Calculated properties

* Ra2NaO6I in Fm-3m: PET-MAD-S 1.6 (machine-learned potential) unit cell volume 613.4 Å³, number of formula units Z 4
* CdNaO2 in P4/mmm: DFT (r2SCAN) unit cell volume (Z = 1) 48.50 Å³
* Ag2ScSbS4 in P2/m: PET-MAD-S 1.6+D3(BJ) (machine-learned potential) unit cell volume (8 atoms) 160.0 Å³
* ordered Mg0.75Zn0.25Te in P-43m: hybrid DFT (HSE06) unit cell volume 260.2 Å³, number of atoms in the cell 8, volume per atom 32.53 Å³
* Al4Fe5W in P4/mmm: DFT-PBEsol unit cell volume (10 atoms) 118.0 Å³
* LuLi3Ag2 in C2/m: PET-OMAD-S (machine-learned potential) unit cell volume 221.6 Å³, number of formula units Z 2, volume per atom 18.46 Å³
* NaGeAs in R3m: DFT (r2SCAN) unit cell volume (hexagonal axes, Z = 3) 210.8 Å³, volume per atom 23.43 Å³
* SnCdN2 in I41/amd: PET-OMat-S (machine-learned potential) unit cell volume (Z = 4) 215.1 Å³
* CrMnWReTa4 in Pmm2: PET-OMat-S (machine-learned potential) unit cell volume 378.1 Å³, number of atoms in the cell 24, volume per atom 15.75 Å³
* As2S3 in P21: r²SCAN+rVV10 unit cell volume 249.8 Å³, number of atoms in the cell 10
* ordered Hf0.5Zr0.5S2 in P4/nbm: PET-MAD-S 1.6 (machine-learned potential) unit cell volume 248.8 Å³, number of atoms in the cell 12
* RuSrBa2S6 in I4/m: DFT-PBEsol unit cell volume (Z = 2) 481.4 Å³
* Zn2PdAg in P4/mmm: DFT-PBEsol unit cell volume 57.58 Å³, number of formula units Z 1, volume per atom 14.40 Å³
* Cs6Hg3F2 in P4/mbm: r²SCAN+rVV10 unit cell volume 883.7 Å³, number of atoms in the cell 22, volume per atom 40.17 Å³
* GaHg2AgS4 in I-42m: MS1 unit cell volume 383.2 Å³, number of formula units Z 2
* ZnTe: WC unit cell volume (Z = 4) 231.8 Å³